[DFT-r2SCAN] Cu3Ag (Cmmm): cell volume = 104.0 Å³, number of formula units Z = 2